## CuNiGaF<sub>6</sub> (P-31c)
r2SCAN+U results
DOS effective mass m<sub>d</sub>* of the conduction band: 0.50 m_0
effective density of states for electrons at T = 300 K: 8.8e+18 cm⁻³
energy distance to the next-lowest conduction band with the same spin orientation: 0.75 eV
effective hole mass: 20 m_0
effective hole mass for density of states calculations: 34 m_0
effective density of states for holes at T = 300 K: 4.9e+21 cm⁻³

## Fr<sub>2</sub>S<sub>3</sub> (Cmc2<sub>1</sub>)
r2SCAN+rVV10 results
DOS effective mass m<sub>d</sub>* of the conduction band: 0.81 m_0
effective density of states for electrons at T = 300 K: 1.8e+19 cm⁻³
energy separation to the next conduction band: 1.04 eV
effective hole mass: 7.0 m_0
effective hole mass for density of states calculations: 7.4 m_0
effective density of states for holes at T = 300 K: 5.1e+20 cm⁻³